Calculated properties

When MnHfTe4 in P2/m, No. 10 is calculated with r2SCAN+rVV10, the monolayer thickness excluding van der Waals radii is 3.49 Å, the bulk interlayer spacing is 6.53 Å and the min. interlayer contact length is 3.90 Å.